{"compound": "RuCaO₄", "space_group": "P-1", "method": "DFT (r2SCAN)", "average QTAIM atomic volume of Ca [Å³]": 11.6, "average QTAIM atomic volume of Ru [Å³]": 10.5, "average QTAIM atomic volume of O [Å³]": 13.6}
{"compound": "Al₂ZnTi₃", "space_group": "P4/mmm", "method": "DFT (r2SCAN)", "average QTAIM atomic volume of Ti [Å³]": 12.7, "average QTAIM atomic volume of Zn [Å³]": 18.6, "average QTAIM atomic volume of Al [Å³]": 19.3}
{"compound": "IrAuSe₂", "space_group": "R-3m", "method": "DFT (r2SCAN)", "average QTAIM atomic volume of Au [Å³]": 29.8, "average QTAIM atomic volume of Ir [Å³]": 17.6, "average QTAIM atomic volume of Se [Å³]": 20.8}
{"compound": "FeLi₂GeO₄", "space_group": "Pmn2₁", "method": "r2SCAN+U", "average QTAIM atomic volume of Li [Å³]": 3.0, "average QTAIM atomic volume of Fe [Å³]": 11.7, "average QTAIM atomic volume of Ge [Å³]": 7.8, "average QTAIM atomic volume of O [Å³]": 15.4}
{"compound": "Sc₄P₃", "space_group": "I-43d", "method": "DFT (r2SCAN)", "average QTAIM atomic volume of Sc [Å³]": 11.2, "average QTAIM atomic volume of P [Å³]": 26.6}
{"compound": "rock salt cesium chloride", "space_group": "Fm-3m", "method": "r2SCAN+rVV10", "average QTAIM atomic volume of Cs [Å³]": 40.0, "average QTAIM atomic volume of Cl [Å³]": 39.6}
{"compound": "GaRhNiHf", "space_group": "F-43m", "method": "DFT (r2SCAN)", "average QTAIM atomic volume of Hf [Å³]": 12.4, "average QTAIM atomic volume of Ni [Å³]": 13.8, "average QTAIM atomic volume of Rh [Å³]": 18.8, "average QTAIM atomic volume of Ga [Å³]": 13.5}
{"compound": "Al₆GaTi₂", "space_group": "C2/m", "method": "DFT (r2SCAN)", "average QTAIM atomic volume of Ti [Å³]": 12.0, "average QTAIM atomic volume of Ga [Å³]": 19.4, "average QTAIM atomic volume of Al [Å³]": 16.5}
{"compound": "La4NiSn", "space_group": "P21/m", "method": "DFT (r2SCAN)", "average QTAIM atomic volume of La [Å³]": 28.7, "average QTAIM atomic volume of Ni [Å³]": 26.5, "average QTAIM atomic volume of Sn [Å³]": 44.8}
{"compound": "CuBiAg₂F₈", "space_group": "P-1", "method": "r2SCAN+U", "average QTAIM atomic volume of Ag [Å³]": 17.0, "average QTAIM atomic volume of Bi [Å³]": 16.2, "average QTAIM atomic volume of Cu [Å³]": 11.3, "average QTAIM atomic volume of F [Å³]": 13.4}
{"compound": "YPSe3S", "space_group": "P-1", "method": "r2SCAN+rVV10", "average QTAIM atomic volume of Y [Å³]": 15.2, "average QTAIM atomic volume of P [Å³]": 13.4, "average QTAIM atomic volume of Se [Å³]": 32.5, "average QTAIM atomic volume of S [Å³]": 29.7}
{"compound": "Y₅GeSe₄", "space_group": "I4/m", "method": "DFT (r2SCAN)", "average QTAIM atomic volume of Y [Å³]": 16.1, "average QTAIM atomic volume of Ge [Å³]": 34.5, "average QTAIM atomic volume of Se [Å³]": 32.0}
{"compound": "SrMoO3", "space_group": "Ibam", "method": "r2SCAN+U", "average QTAIM atomic volume of Sr [Å³]": 16.0, "average QTAIM atomic volume of Mo [Å³]": 10.2, "average QTAIM atomic volume of O [Å³]": 12.7}
{"compound": "Ga₂AuPd₈", "space_group": "Immm", "method": "DFT (r2SCAN)", "average QTAIM atomic volume of Pd [Å³]": 16.1, "average QTAIM atomic volume of Au [Å³]": 17.2, "average QTAIM atomic volume of Ga [Å³]": 11.3}
{"compound": "Y3Cu6Sn5", "space_group": "Immm", "method": "DFT (r2SCAN)", "average QTAIM atomic volume of Y [Å³]": 16.3, "average QTAIM atomic volume of Cu [Å³]": 15.8, "average QTAIM atomic volume of Sn [Å³]": 25.3}
{"compound": "Zr₃HfMg₂N₆", "space_group": "C2/m", "method": "DFT (r2SCAN)", "average QTAIM atomic volume of Mg [Å³]": 4.8, "average QTAIM atomic volume of Hf [Å³]": 10.8, "average QTAIM atomic volume of Zr [Å³]": 11.0, "average QTAIM atomic volume of N [Å³]": 14.1}
{"compound": "InAu₂CoO₆", "space_group": "C2/c", "method": "r2SCAN+U", "average QTAIM atomic volume of Co [Å³]": 7.8, "average QTAIM atomic volume of Au [Å³]": 15.4, "average QTAIM atomic volume of In [Å³]": 12.0, "average QTAIM atomic volume of O [Å³]": 10.6}
{"compound": "ScZrRuGa", "space_group": "P4mm", "method": "DFT (r2SCAN)", "average QTAIM atomic volume of Sc [Å³]": 10.8, "average QTAIM atomic volume of Zr [Å³]": 14.5, "average QTAIM atomic volume of Ru [Å³]": 23.5, "average QTAIM atomic volume of Ga [Å³]": 22.4}
{"compound": "SnPtPd₃", "space_group": "Pnma", "method": "DFT (r2SCAN)", "average QTAIM atomic volume of Pd [Å³]": 15.5, "average QTAIM atomic volume of Pt [Å³]": 17.6, "average QTAIM atomic volume of Sn [Å³]": 15.0}
{"compound": "GaRhY", "space_group": "Pnma", "method": "DFT (r2SCAN)", "average QTAIM atomic volume of Y [Å³]": 15.1, "average QTAIM atomic volume of Rh [Å³]": 24.1, "average QTAIM atomic volume of Ga [Å³]": 17.2}
{"compound": "Rb₂Te₃", "space_group": "Pnma", "method": "r2SCAN+rVV10", "average QTAIM atomic volume of Rb [Å³]": 30.0, "average QTAIM atomic volume of Te [Å³]": 46.6}
{"compound": "BaRhGa", "space_group": "P213", "method": "DFT (r2SCAN)", "average QTAIM atomic volume of Ba [Å³]": 28.3, "average QTAIM atomic volume of Rh [Å³]": 27.8, "average QTAIM atomic volume of Ga [Å³]": 22.2}
{"compound": "PmLaRb₂Se₄", "space_group": "P2/m", "method": "r2SCAN+rVV10", "average QTAIM atomic volume of Rb [Å³]": 28.8, "average QTAIM atomic volume of La [Å³]": 22.2, "average QTAIM atomic volume of Pm [Å³]": 19.7, "average QTAIM atomic volume of Se [Å³]": 40.5}
{"compound": "InMgCaBa", "space_group": "F-43m", "method": "DFT (r2SCAN)", "average QTAIM atomic volume of Ba [Å³]": 31.2, "average QTAIM atomic volume of Ca [Å³]": 18.3, "average QTAIM atomic volume of Mg [Å³]": 36.1, "average QTAIM atomic volume of In [Å³]": 52.1}